DFT results

* trigonal Ti₁₀Sb₇ (#162): r²SCAN electronic DOS at the Fermi energy 0.70 per eV per atom
* Fe2Pt2Cu (C2/m): r²SCAN electronic DOS at the Fermi energy 0.47 per eV per atom
* orthorhombic IrFe₂ (#63): r²SCAN electronic DOS at the Fermi energy 0.41 per eV per atom
* Nb10Ga3Sn3 (Fmm2): r²SCAN electronic DOS at the Fermi energy 0.65 per eV per atom
* monoclinic Ga₂Pd₈Si (#12): r²SCAN electronic DOS at the Fermi energy 0.32 per eV per atom
* orthorhombic GaPdSc₃ (#63): r²SCAN electronic DOS at the Fermi energy 0.54 per eV per atom
* tetragonal Al₅TaMg₂ (#139): r²SCAN electronic DOS at the Fermi energy 0.40 per eV per atom
* Ba2Ga2As2P (C2/m): r²SCAN+rVV10 electronic DOS at the Fermi energy 0.15 per eV per atom
* NiAs2 (Pbca): r²SCAN electronic DOS at the Fermi energy 0.14 per eV per atom
* triclinic SnGa₃In (#2): r²SCAN electronic DOS at the Fermi energy 0.41 per eV per atom
* orthorhombic Fe₂ZrSiC (#63): r²SCAN electronic DOS at the Fermi energy 0.36 per eV per atom
* monoclinic Fe₂YLaSi₄ (#6): r²SCAN electronic DOS at the Fermi energy 0.39 per eV per atom
* trigonal Zr₆ON (#163): r²SCAN electronic DOS at the Fermi energy 0.66 per eV per atom
* monoclinic Rh₃ScAs₂ (#12): r²SCAN electronic DOS at the Fermi energy 0.32 per eV per atom
* rock-salt DySb: r²SCAN+rVV10 electronic DOS at the Fermi energy 0.11 per eV per atom
* orthorhombic RuHf₃ (#71): r²SCAN electronic DOS at the Fermi energy 0.82 per eV per atom